First-principles data

Calculations on AsB5N3P (Imm2) with HSE06 hybrid DFT yield a calculated min. direct gap of 1.306 eV.
Calculations on La2Pd4ScSi3 (P-4m2) with r2SCAN meta-GGA yield a La 5d partial density of states at the Fermi level per eV per La atom of 1.07, a La 4f partial density of states at the Fermi level per eV per La atom of 0.099, a Sc 3d partial density of states at the Fermi level per eV per Sc atom of 1.06, a Pd 4d partial density of states at the Fermi level per eV per Pd atom of 0.32 and a Si 3p partial density of states at the Fermi level per eV per Si atom of 0.61.
Calculations on As2Ba2Pt (C2/m) with r2SCAN+rVV10 yield a 46 component of the elastic stiffness tensor in Voigt notation of 2.2 GPa.
Calculations on FeNpO5Sr (C2/c) with r2SCAN+U yield a ΔE_hull of 101 meV/atom, a density ρ of 6.29 g/cm^3 and an E_form (SOC) of -2.884 eV per atom.